Calculated properties

compound; space group; functional; result
Mn3Cu2IrSi6; #12; hybrid DFT (HSE06); volume of the conventional unit cell (24 atoms) 273.3 Å³
Ti2CuZn; #225; DFT (r2SCAN); "unit-cell volume 239.0 Å³; number of atoms in the cell 16; volume per atom 14.94 Å³"
RbSrCaO6I; #146; PET-OMat-S (machine-learned potential); "unit-cell volume (hexagonal axes) 504.4 Å³; number of atoms in the cell 30; volume per atom 16.81 Å³"
1T-iridium ditelluride; -; r2SCAN+rVV10; "conventional cell volume 73.46 Å³; number of formula units Z 1"